CdSnAsP (Cc) | r2SCAN+rVV10 | electron DOS mass mde: 0.042 mₑ | effective density of states in the conduction band at 300 K: 2.2e+17 per cm³ | energy offset of the second conduction band from the first: 1.11 eV | effective hole mass: 0.32 mₑ | mh* (DOS): 0.39 mₑ | effective density of states in the valence band at 300 K: 6.2e+18 per cm³
C14H28N2O8 (P-1) | r2SCAN+rVV10 | electron DOS mass mde: 3.5 mₑ | effective density of states in the conduction band at 300 K: 1.7e+20 per cm³ | energy offset of the second conduction band from the first: 0.20 eV | effective hole mass: 6.8 mₑ | mh* (DOS): 11 mₑ | effective density of states in the valence band at 300 K: 9.7e+20 per cm³
Cs2SnSb2 (Ibam) | r2SCAN+rVV10 | electron DOS mass mde: 5.4 mₑ | effective density of states in the conduction band at 300 K: 3.2e+20 per cm³ | energy offset of the second conduction band from the first: 0.00 eV | effective hole mass: 0.92 mₑ | mh* (DOS): 0.89 mₑ | effective density of states in the valence band at 300 K: 2.1e+19 per cm³
Li5SbS4Cl2 (Amm2) | r2SCAN | electron DOS mass mde: 2.9 mₑ | effective density of states in the conduction band at 300 K: 1.3e+20 per cm³ | energy offset of the second conduction band from the first: 1.56 eV | effective hole mass: 2.9 mₑ | mh* (DOS): 4.1 mₑ | effective density of states in the valence band at 300 K: 2.1e+20 per cm³
CaNbO4 (P-1) | r2SCAN | electron DOS mass mde: 4.7 mₑ | effective density of states in the conduction band at 300 K: 2.6e+20 per cm³ | energy offset of the second conduction band from the first: 0.13 eV | effective hole mass: 5.6 mₑ | mh* (DOS): 13 mₑ | effective density of states in the valence band at 300 K: 1.2e+21 per cm³
strontium gallium hafnium oxide Sr3Ga2HfO8 (P-3m1) | r2SCAN | electron DOS mass mde: 0.43 mₑ | effective density of states in the conduction band at 300 K: 7e+18 per cm³ | energy offset of the second conduction band from the first: 1.21 eV | effective hole mass: 6.6 mₑ | mh* (DOS): 9.5 mₑ | effective density of states in the valence band at 300 K: 7.4e+20 per cm³
Tm3B5O12 (Pmna) | r2SCAN | electron DOS mass mde: 1.3 mₑ | effective density of states in the conduction band at 300 K: 3.5e+19 per cm³ | energy offset of the second conduction band from the first: 0.10 eV | effective hole mass: 5.6 mₑ | mh* (DOS): 7.3 mₑ | effective density of states in the valence band at 300 K: 5e+20 per cm³
cadmium zinc cobalt fluoride CdZnCo2F8 (Cmmm) | r2SCAN+U | electron DOS mass mde: 0.49 mₑ | effective density of states in the conduction band at 300 K: 8.6e+18 per cm³ | energy separation to the next conduction band of the same spin: 0.69 eV | mh* (DOS): 25 mₑ | effective density of states in the valence band at 300 K: 3.2e+21 per cm³ | splitting between the top valence band and the next same-spin band: 0.00 eV
barium calcium zinc sulfide BaCa2ZnS4 (Cmcm) | r2SCAN | electron DOS mass mde: 0.52 mₑ | effective density of states in the conduction band at 300 K: 9.4e+18 per cm³ | energy offset of the second conduction band from the first: 0.20 eV | effective hole mass: 1.0 mₑ | mh* (DOS): 1.3 mₑ | effective density of states in the valence band at 300 K: 3.5e+19 per cm³
C3H9Cl2CuNO2 (P2_1/c) | r2SCAN+rVV10 | electron DOS mass mde: 11 mₑ | effective density of states in the conduction band at 300 K: 9.7e+20 per cm³ | energy separation to the next conduction band of the same spin: 0.00 eV | energy offset to the CBM of the other spin channel: 3.16 eV | effective hole mass: 4.6 mₑ | mh* (DOS): 5.5 mₑ
barium bismuth oxide Ba3Bi2O (Pbam) | r2SCAN+rVV10 | electron DOS mass mde: 1.7 mₑ | effective density of states in the conduction band at 300 K: 5.3e+19 per cm³ | energy offset of the second conduction band from the first: 0.00 eV | effective hole mass: 0.64 mₑ | mh* (DOS): 0.93 mₑ | effective density of states in the valence band at 300 K: 2.3e+19 per cm³
La2FeN3 (Immm) | r2SCAN | electron DOS mass mde: 1.5 mₑ | effective density of states in the conduction band at 300 K: 4.4e+19 per cm³ | energy separation to the next conduction band of the same spin: 0.18 eV | effective hole mass: 1.4 mₑ | mh* (DOS): 3.4 mₑ | effective density of states in the valence band at 300 K: 1.6e+20 per cm³
C13H14BrNO (P-1) | r2SCAN+rVV10 | electron DOS mass mde: 8.6 mₑ | effective density of states in the conduction band at 300 K: 6.3e+20 per cm³ | energy offset of the second conduction band from the first: 0.02 eV | effective hole mass: 41 mₑ | mh* (DOS): 16 mₑ | effective density of states in the valence band at 300 K: 1.5e+21 per cm³
rubidium lithium plutonium sulfide Rb3LiPu2S6 (C2/m) | r2SCAN+rVV10 | electron DOS mass mde: 11 mₑ | effective density of states in the conduction band at 300 K: 8.9e+20 per cm³ | energy separation to the next conduction band of the same spin: 0.03 eV | energy offset to the CBM of the other spin channel: 1.30 eV | effective hole mass: 2.0 mₑ | mh* (DOS): 1.8 mₑ
barium neodymium tin sulfide BaNdSn2S6 (Pmc2_1) | r2SCAN | electron DOS mass mde: 0.31 mₑ | effective density of states in the conduction band at 300 K: 4.4e+18 per cm³ | energy offset of the second conduction band from the first: 0.35 eV | effective hole mass: 4.9 mₑ | mh* (DOS): 3.9 mₑ | effective density of states in the valence band at 300 K: 2e+20 per cm³
Li2NiP2O7 (P21) | r2SCAN+U | electron DOS mass mde: 26 mₑ | effective density of states in the conduction band at 300 K: 3.3e+21 per cm³ | energy separation to the next conduction band of the same spin: 0.09 eV | effective hole mass: 5.6 mₑ | mh* (DOS): 9.2 mₑ | effective density of states in the valence band at 300 K: 6.9e+20 per cm³
nickel iridium fluoride NiIrF6 (R-3) | r2SCAN+U | electron DOS mass mde: 14 mₑ | effective density of states in the conduction band at 300 K: 1.4e+21 per cm³ | energy separation to the next conduction band of the same spin: 2.26 eV | energy offset to the CBM of the other spin channel: 2.39 eV | effective hole mass: 9.0 mₑ | mh* (DOS): 14 mₑ
EuBrCl (Pnma) | r2SCAN+rVV10 | electron DOS mass mde: 0.38 mₑ | effective density of states in the conduction band at 300 K: 5.9e+18 per cm³ | energy separation to the next conduction band of the same spin: 0.54 eV | energy offset to the CBM of the other spin channel: 0.47 eV | mh* (DOS): 46 mₑ | effective density of states in the valence band at 300 K: 7.9e+21 per cm³
barium chromium zirconium oxide Ba2CrZrO6 (I4/mmm) | r2SCAN+U | electron DOS mass mde: 1.6 mₑ | effective density of states in the conduction band at 300 K: 5.2e+19 per cm³ | energy separation to the next conduction band of the same spin: 1.45 eV | effective hole mass: 3.3 mₑ | mh* (DOS): 5.1 mₑ | effective density of states in the valence band at 300 K: 2.9e+20 per cm³
Hg2ZrS2 (P-3m1) | r2SCAN+rVV10 | electron DOS mass mde: 1.4 mₑ | effective density of states in the conduction band at 300 K: 4.4e+19 per cm³ | energy offset of the second conduction band from the first: 1.73 eV | effective hole mass: 0.56 mₑ | mh* (DOS): 6.8 mₑ | effective density of states in the valence band at 300 K: 4.5e+20 per cm³
La2HCl3 (C2/m) | r2SCAN+rVV10 | electron DOS mass mde: 2.6 mₑ | effective density of states in the conduction band at 300 K: 1e+20 per cm³ | energy separation to the next conduction band of the same spin: 0.17 eV | effective hole mass: 3.9 mₑ | mh* (DOS): 6.5 mₑ | effective density of states in the valence band at 300 K: 4.2e+20 per cm³
C8H6Cl2O2 (P-1) | r2SCAN+rVV10 | electron DOS mass mde: 2.8 mₑ | effective density of states in the conduction band at 300 K: 1.2e+20 per cm³ | energy offset of the second conduction band from the first: 0.11 eV | effective hole mass: 16 mₑ | mh* (DOS): 13 mₑ | effective density of states in the valence band at 300 K: 1.1e+21 per cm³
HgReO4Cl (C2/m) | r2SCAN+rVV10 | electron DOS mass mde: 5.8 mₑ | effective density of states in the conduction band at 300 K: 3.5e+20 per cm³ | energy offset of the second conduction band from the first: 0.48 eV | effective hole mass: 3.4 mₑ | mh* (DOS): 9.6 mₑ | effective density of states in the valence band at 300 K: 7.4e+20 per cm³
BaCu4SeS2 (P4/mmm) | r2SCAN | electron DOS mass mde: 0.78 mₑ | effective density of states in the conduction band at 300 K: 1.7e+19 per cm³ | energy offset of the second conduction band from the first: 0.69 eV | effective hole mass: 0.99 mₑ | mh* (DOS): 4.3 mₑ | effective density of states in the valence band at 300 K: 2.2e+20 per cm³
thallium silver ruthenium chloride TlAg2RuCl6 (R-3) | r2SCAN+rVV10 | electron DOS mass mde: 5.5 mₑ | effective density of states in the conduction band at 300 K: 3.2e+20 per cm³ | energy separation to the next conduction band of the same spin: 1.34 eV | effective hole mass: 3.4 mₑ | mh* (DOS): 3.9 mₑ | effective density of states in the valence band at 300 K: 1.9e+20 per cm³
K3Ac3NpS8 (R-3m) | r2SCAN+rVV10 | electron DOS mass mde: 7.8 mₑ | effective density of states in the conduction band at 300 K: 5.5e+20 per cm³ | energy separation to the next conduction band of the same spin: 0.00 eV | effective hole mass: 7.6 mₑ | mh* (DOS): 5.7 mₑ | effective density of states in the valence band at 300 K: 3.4e+20 per cm³
scheelite-type RbTcO4 (I41/a) | r2SCAN | electron DOS mass mde: 3.3 mₑ | effective density of states in the conduction band at 300 K: 1.5e+20 per cm³ | energy offset of the second conduction band from the first: 0.03 eV | effective hole mass: 10 mₑ | mh* (DOS): 20 mₑ | effective density of states in the valence band at 300 K: 2.3e+21 per cm³
germanous chloride (C2/c) | r2SCAN+rVV10 | electron DOS mass mde: 0.66 mₑ | effective density of states in the conduction band at 300 K: 1.4e+19 per cm³ | energy offset of the second conduction band from the first: 0.77 eV | effective hole mass: 0.93 mₑ | mh* (DOS): 1.2 mₑ | effective density of states in the valence band at 300 K: 3.1e+19 per cm³
LaMgGeBr (R-3m) | r2SCAN+rVV10 | electron DOS mass mde: 1.4 mₑ | effective density of states in the conduction band at 300 K: 4.3e+19 per cm³ | energy offset of the second conduction band from the first: 0.24 eV | effective hole mass: 2.3 mₑ | mh* (DOS): 3.8 mₑ | effective density of states in the valence band at 300 K: 1.8e+20 per cm³
C8H2O3Br2 (P-1) | r2SCAN+rVV10 | electron DOS mass mde: 5.9 mₑ | effective density of states in the conduction band at 300 K: 3.6e+20 per cm³ | energy offset of the second conduction band from the first: 0.07 eV | effective hole mass: 3.8 mₑ | mh* (DOS): 5.0 mₑ | effective density of states in the valence band at 300 K: 2.8e+20 per cm³
cesium rubidium rhenium oxide Cs3RbRe2O8 (C2/m) | r2SCAN | electron DOS mass mde: 9.3 mₑ | effective density of states in the conduction band at 300 K: 7.1e+20 per cm³ | energy separation to the next conduction band of the same spin: 0.07 eV | effective hole mass: 17 mₑ | mh* (DOS): 17 mₑ | effective density of states in the valence band at 300 K: 1.8e+21 per cm³
lithium cerium uranium sulfide Li3Ce2US6 (C2/m) | r2SCAN | electron DOS mass mde: 1.4 mₑ | effective density of states in the conduction band at 300 K: 4.4e+19 per cm³ | energy separation to the next conduction band of the same spin: 0.21 eV | effective hole mass: 7.3 mₑ | mh* (DOS): 12 mₑ | effective density of states in the valence band at 300 K: 1.1e+21 per cm³